Simulation summary

crystal  symmetry  case  functional  surface energy γ [J/m^2]
La$_{3}$Co$_{8}$Tl$_{2}$  P$\bar{3}$m1  (0001) facet, another cut of the same face  r²SCAN  0.6